Compound, Symmetry, Case, Functional, Peak figure of merit with holes at 900 K for the lattice scaled from 300 K
Mg2VN3, Cmc21, -, "derived from AMSET without the carriers' screening of phonons (r²SCAN's bands fitted to HSE06's, with spin-orbit coupling), and from the phonons' Boltzmann equation (r²SCAN+rVV10)", 0.067
orthorhombic In₂ZnAg₂S₅, #20, temperature: 300, "derived from AMSET without the carriers' screening of phonons (r²SCAN's bands fitted to HSE06's, with spin-orbit coupling), and from the phonons' Boltzmann equation (r²SCAN)", 1.232